First-principles data

r2SCAN meta-GGA gives Zr2TiPt9 (P4/mmm) a Zr 4d PDOS at E<sub>F</sub> (states/eV/Zr atom) of 0.13, a Ti 3d PDOS at E<sub>F</sub> (states/eV/Ti atom) of 0.95 and a Pt 5d PDOS at E<sub>F</sub> (states/eV/Pt atom) of 0.044.
r2SCAN meta-GGA gives ScCu<sub>2</sub>Zn<sub>9</sub> (P6/mmm, No. 191) a Sc 3d PDOS at E<sub>F</sub> (states/eV/Sc atom) of 0.78, a Cu 3d PDOS at E<sub>F</sub> (states/eV/Cu atom) of 0.040 and a Zn 3d PDOS at E<sub>F</sub> (states/eV/Zn atom) of 0.005.
r2SCAN meta-GGA predicts that Ni<sub>15</sub>PdGe<sub>4</sub> (P4/mmm, No. 123) has a Ni 3d PDOS at E<sub>F</sub> (states/eV/Ni atom) of 0.87, a Pd 4d PDOS at E<sub>F</sub> (states/eV/Pd atom) of 0.70, a Ge 4s PDOS at E<sub>F</sub> (states/eV/Ge atom) of 0.033 and a Ge 4p PDOS at E<sub>F</sub> (states/eV/Ge atom) of 0.13.
r2SCAN meta-GGA gives La3Pt4Zn7 (C2/m) a La 5d PDOS at E<sub>F</sub> (states/eV/La atom) of 0.88, a La 4f PDOS at E<sub>F</sub> (states/eV/La atom) of 0.12, a Pt 5d PDOS at E<sub>F</sub> (states/eV/Pt atom) of 0.18 and a Zn 3d PDOS at E<sub>F</sub> (states/eV/Zn atom) of 0.008.
r2SCAN meta-GGA predicts that LaMgRu (P-62m, No. 189) has a La 5d PDOS at E<sub>F</sub> (states/eV/La atom) of 0.66, a La 4f PDOS at E<sub>F</sub> (states/eV/La atom) of 0.068 and a Ru 4d PDOS at E<sub>F</sub> (states/eV/Ru atom) of 0.65.
r2SCAN meta-GGA predicts that La<sub>2</sub>Ag<sub>2</sub>GeSi (P3m1, No. 156) has a La 5d PDOS at E<sub>F</sub> (states/eV/La atom) of 0.20, a La 4f PDOS at E<sub>F</sub> (states/eV/La atom) of 0.015, an Ag 4d PDOS at E<sub>F</sub> (states/eV/Ag atom) of 0.022, a Ge 4s PDOS at E<sub>F</sub> (states/eV/Ge atom) of 0.002, a Ge 4p PDOS at E<sub>F</sub> (states/eV/Ge atom) of 0.052 and a Si 3p PDOS at E<sub>F</sub> (states/eV/Si atom) of 0.062.
r2SCAN meta-GGA predicts that MgZr<sub>2</sub>Pd<sub>2</sub> (P4/mbm, No. 127) has a Zr 4d PDOS at E<sub>F</sub> (states/eV/Zr atom) of 0.99 and a Pd 4d PDOS at E<sub>F</sub> (states/eV/Pd atom) of 0.12.
r2SCAN meta-GGA predicts that MgHf<sub>2</sub>Au<sub>6</sub> (C2/m, No. 12) has a Hf 5d PDOS at E<sub>F</sub> (states/eV/Hf atom) of 0.72 and an Au 5d PDOS at E<sub>F</sub> (states/eV/Au atom) of 0.051.
r2SCAN meta-GGA gives YMg<sub>14</sub>Hf (Amm2, No. 38) an Y 4d PDOS at E<sub>F</sub> (states/eV/Y atom) of 1.38 and a Hf 5d PDOS at E<sub>F</sub> (states/eV/Hf atom) of 1.75.
r2SCAN meta-GGA gives Sr<sub>4</sub>Pt<sub>4</sub>Si (P4<sub>2</sub>/n, No. 86) a Sr 4d PDOS at E<sub>F</sub> (states/eV/Sr atom) of 0.33, a Pt 5d PDOS at E<sub>F</sub> (states/eV/Pt atom) of 0.20 and a Si 3p PDOS at E<sub>F</sub> (states/eV/Si atom) of 0.55.
r2SCAN meta-GGA predicts that Pd<sub>2</sub>Au<sub>8</sub>Zn (C2/m, No. 12) has a Pd 4d PDOS at E<sub>F</sub> (states/eV/Pd atom) of 0.38, an Au 5d PDOS at E<sub>F</sub> (states/eV/Au atom) of 0.092 and a Zn 3d PDOS at E<sub>F</sub> (states/eV/Zn atom) of 0.005.
r2SCAN meta-GGA gives Np<sub>4</sub>Ru<sub>7</sub>Ge<sub>6</sub> (Im-3m, No. 229) a Np 6d PDOS at E<sub>F</sub> (states/eV/Np atom) of 0.21, a Np 5f PDOS at E<sub>F</sub> (states/eV/Np atom) of 0.71, a Ru 4d PDOS at E<sub>F</sub> (states/eV/Ru atom) of 0.48, a Ge 4s PDOS at E<sub>F</sub> (states/eV/Ge atom) of 0.004 and a Ge 4p PDOS at E<sub>F</sub> (states/eV/Ge atom) of 0.18.